formula & space group & system & functional & remark & result \\
\hline
orthorhombic KAgNpS$_3$ & Cmcm, #63 & at 300 K & r²SCAN & - & median phonon group velocity (heat-carrying modes, κ$_{max}$ direction) 1.5 km/s; median lifetime of phonons carrying heat along the best-conducting direction 10 ps \\
Cu2Ge & I4/mmm & - & r²SCAN & - & imaginary part of the dielectric constant due to interband transitions at 3 eV 14; imaginary part of the dielectric constant due to interband transitions at 5 eV 8.6 \\
orthorhombic CsLi$_3$Y$_2$S$_5$ & Cmcm, #63 & - & r²SCAN & - & hole effective mass along [001] 0.60 m_0; hole effective mass along the a axis 1.5 m_0; hole effective mass along the b axis 3.2 m_0 \\
monoclinic C$_{18}$H$_8$Se$_4$ & P2$_1$/c, #14 & on the lattice of C18H8S4 & revTPSS & - & orientationally averaged effective hole mass (harmonic average) 1.075 m_0 \\
cubic GaMo$_4$Se$_4$S$_4$ & F$\bar{4}$3m, #216 & (1 0 0) slab & r²SCAN & - & surface ionization potential (IP) 5.34 eV \\
monoclinic Tl$_2$Sr$_3$Cl$_8$ & C2/m, #12 & - & r2SCAN+rVV10 & - & NN Sr–Cl separation 2.84 Å; NN Tl–Cl separation 3.13 Å \\
trigonal NaCuMnTeSe & P3m1, #156 & 1 + 1 superlattice & PBEsol+DMFT & - & maximum long-time d-shell magnetic moment in the paramagnetic phase 4.795 μ_B; instantaneous d-shell moment (maximum over sites) 4.817 μ_B \\
tetragonal Hf$_2$TiRh$_3$ & P4/mmm, #123 & - & PET-MAD-S 1.6 (machine-learned potential) & without LO-TO splitting & highest phonon wavenumber at q = 0 (without LO–TO splitting) 230 cm^-1 \\
CdGaPS & R3m & S vacancy & r2SCAN with HSE06 band edges & - & zero-phonon energy for electron capture at a centre of charge +2 1.35 eV; d$_{FC}$ (electron capture, initial charge state +2) 0.85 eV; mean energy of the phonons coupled to electron capture by a center of charge +2 11 meV; Huang–Rhys factor (lower bound) for electron capture in the +2 charge state 76.9; classical activation energy for non-radiative electron capture by a centre of charge +2 0.07 eV; luminescence peak if a centre of charge +2 captures an electron radiatively 0.50 eV \\
orthorhombic BaCaPd$_2$In$_4$ & Amm2, #38 & - & r²SCAN & - & elastic constant C$_{11}$ 85.9 GPa; elastic constant C$_{12}$ 57.9 GPa; elastic constant C$_{13}$ 28.2 GPa; elastic constant C$_{22}$ 100 GPa; elastic constant C$_{23}$ 38.6 GPa; elastic constant C$_{33}$ 64.0 GPa \\
cubic K$_2$MgNpO$_6$ & Fm$\bar{3}$m, #225 & - & r²SCAN & - & unscreened Drude plasma energy 0.87 eV; energy of the lowest plasmon mode 1.04 eV; transparency bandwidth above the plasmon resonance 0.00 eV; solar-weighted absorptance of an optically thick sample 80 %; fraction of daylight transmitted by a 10-nm-thick film 73 %; average interband contribution to Im(ε) in the 800–2500 nm range 4.5 \\
Ca2Mg2PuN4 & C2/m, no. 12 & - & r²SCAN & - & NN Mg–N separation 2.11 Å; NN Pu–N separation 2.35 Å; NN Ca–N separation 2.48 Å \\